First-principles data

MgFeNi2C (space group P4/mmm), -0.5% uniaxial strain along [100] | PBEsol+DMFT | electronic heat capacity coefficient 9.315 mJ/(mol K²)
Th3Ni3Sn4 (space group No. 220) | r²SCAN | energy above hull (E_hull) 20 meV per atom | E_coh per atom 5.12 eV per atom | electronic density of states at the Fermi level N(EF) 1.08 per eV per atom | unrenormalised electronic heat capacity coefficient 25.4 mJ/(mol K²) | crystallographic density Dx 9.94 g/cm3 | spin-orbit-corrected formation energy per atom -0.647 eV per atom